According to PET-MAD-S 1.6 (machine-learned potential), Sr2Pt2InSn3 (P1) has a cell volume of 200.8 Å³, a number of atoms in the cell of 8 and a volume per atom of 25.10 Å³.

According to PBE, ScIn3AlGaN6 (Cm) has a cell volume (24 atoms) of 343.5 Å³.

At the PBEsol level, orthorhombic CuLa<sub>2</sub>LiSi<sub>2</sub> (Amm2) shows a cell volume of 256.6 Å³ and a number of atoms in the cell of 12.

At the r²SCAN level, rhombohedral Bi<sub>2</sub>NaO<sub>6</sub>Sc (R3) shows a cell volume (hexagonal axes, Z = 3) of 422.7 Å³.

At the r²SCAN level, tetragonal BeKLiS<sub>2</sub> (I-4m2) shows a cell volume of 182.1 Å³ and a number of atoms in the cell of 10.

At the PBEsol+D3 level, rhombohedral Cd<sub>5</sub>S<sub>3</sub>Se<sub>2</sub> (R3m) shows a cell volume (hexagonal axes) of 771.1 Å³ and a number of formula units Z of 3.

At the r²SCAN level, rhombohedral F<sub>6</sub>PbPt (R-3m) shows a cell volume (hexagonal axes, 24 atoms) of 326.5 Å³.

According to HSE06, tetragonal PbSb<sub>4</sub>SnZn<sub>2</sub> (I-4) has a cell volume of 518.4 Å³, a number of atoms in the cell of 16 and a volume per atom of 32.40 Å³.